DFT results

Formula; Symmetry; Functional; Result
Al₈CuCoRu₂; P4/mmm; PET-OMat-S (machine-learned potential); "unit cell volume 197.1 Å³; number of formula units Z 1"
TlCuPuS3; Cmcm; r2SCAN; "conventional cell volume 572.9 Å³; number of formula units Z 4; volume per atom 23.87 Å³"
Lu₁₀Li₁₀O₁₉; Imm2; r2SCAN; "cell volume 955.5 Å³; number of atoms in the cell 78"
LiTiF4; I41md; r²SCAN+rVV10; unit cell volume (24 atoms) 265.2 Å³
VGaC₂; P3m1; PET-MAD-S 1.6 (machine-learned potential); "volume of the conventional unit cell 95.50 Å³; number of formula units Z 2"
K3NaTe2O6; P-3; r2SCAN; "unit cell volume 219.5 Å³; number of formula units Z 1"
Ba2Cu2PAs; P-6m2; r2SCAN; "unit cell volume 145.4 Å³; number of formula units Z 1"
In₃La; Pm3̄m; LDA; conventional cell volume (Z = 1) 100.8 Å³